With DFT (PBE), we obtain for Hf4NiGa5 (P4/m) a total spin moment of 0.00 μB per formula unit.

With r2SCAN+rVV10, we obtain for tetragonal Cd<sub>3</sub>Si<sub>2</sub>As<sub>2</sub>Te<sub>4</sub> (No. 122) a magnetic moment of 0.00 μB/formula unit.

With r2SCAN meta-GGA, we obtain for tetragonal TaVPt<sub>2</sub> (No. 123) a total spin moment per formula unit of 0.00 μB.

With r2SCAN meta-GGA, we obtain for orthorhombic Nb<sub>2</sub>WVO<sub>8</sub> (No. 65) (remark: not the ground state) a total magnetic moment of 2.89 μB/formula unit.

With r2SCAN meta-GGA, we obtain for monoclinic NaLaScTaO<sub>6</sub> (No. 7) a magnetic moment per formula unit of 0.00 μB.

Calculations on monoclinic CuCo<sub>2</sub>Se<sub>3</sub> (No. 11) with r2SCAN+rVV10 yield a total spin moment per formula unit of 0.00 μB.

With r2SCAN meta-GGA, we obtain for trigonal ScVCl<sub>6</sub> (No. 162) (remark: another spin order may be lower) a magnetic moment of 2.0 μB per formula unit.

Calculations on MnFe2ZnN (P4/mmm) with r2SCAN+SOC (remark: another spin order may be lower) yield a magnetic moment of 8.12 μB/formula unit.

With HSE06 hybrid DFT, we obtain for BaAl2O4 (P6322) a magnetic moment of 0.00 μB per formula unit.

With r2SCAN+U, we obtain for BiVO4 (Pbcn) a total spin moment of 0.00 μB/formula unit.

Calculations on trigonal RhCo<sub>2</sub> (No. 164) with DFT-LDA yield a total magnetic moment per formula unit of 3.39 μB.

Calculations on tetragonal Y<sub>3</sub>ZnC<sub>3</sub> (No. 123) with r2SCAN+D4 yield a total magnetic moment of 0.00 μB per formula unit.